DFT results

r2SCAN+rVV10 predicts that orthorhombic Bi<sub>2</sub>ZrS<sub>5</sub> in Cmcm has a unit cell volume (32 atoms) of 902.7 Å³ and a volume per atom of 28.21 Å³. PBE+D3(BJ) gives rhombohedral magnesium metagermanate in R32 a unit cell volume (hexagonal axes) of 299.1 Å³ and a number of atoms in the cell of 30. PET-OMat-S (machine-learned potential) gives tetragonal Ti<sub>4</sub>O<sub>5</sub> in I4/m a unit-cell volume (Z = 2) of 183.9 Å³. WC gives YNi2B2C in I4/mmm a unit cell volume (12 atoms) of 127.0 Å³. GGA-PBEsol predicts that trigonal BaInAlGe<sub>2</sub> in P3m1 has a cell volume of 130.1 Å³ and a number of formula units Z of 1. r²SCAN gives tetragonal Ca<sub>2</sub>Pd<sub>4</sub>AlGe<sub>3</sub> in P-4m2 a unit cell volume (10 atoms) of 186.2 Å³ and a volume per atom of 18.62 Å³. optB88-vdW gives orthorhombic In<sub>2</sub>AlGaP<sub>2</sub>As<sub>2</sub> in Fmm2 a cell volume V (32 atoms) of 794.5 Å³ and a volume per atom of 24.83 Å³. GGA-PBEsol predicts that tetragonal Mo<sub>2</sub>SiN in P4/mmm has a cell volume V of 50.54 Å³, a number of atoms in the cell of 4 and a volume per atom of 12.64 Å³. DFT-LDA gives ScHgGaAl in Pmmm a cell volume of 69.78 Å³ and a number of atoms in the cell of 4. GGA-PBEsol predicts that tetragonal YTiNbIr<sub>2</sub> in I-4m2 has a unit cell volume of 194.1 Å³ and a number of atoms in the cell of 10. r²SCAN predicts that monoclinic NiPt<sub>5</sub> in C2/m has a volume of the conventional unit cell (Z = 2) of 177.1 Å³ and a volume per atom of 14.76 Å³. PET-OMat-S (machine-learned potential) gives hexagonal TaNbCN in P6<sub>3</sub>mc a unit cell volume (Z = 2) of 90.89 Å³. PBEsol+U gives hexagonal neptunium(III) iodide in P6<sub>3</sub>/m (remark: not the ground state) a conventional cell volume of 294.8 Å³ and a number of atoms in the cell of 8. r²SCAN gives SrGaSi in P63/mmc a unit cell volume (12 atoms) of 286.7 Å³. GGA-PBEsol predicts that cubic PdZn<sub>2</sub> in Fm-3m has a unit-cell volume of 200.9 Å³ and a number of formula units Z of 4. PET-OMAD-S (machine-learned potential) gives CdAl2Se4 in I-42m a cell volume of 349.1 Å³ and a number of formula units Z of 2.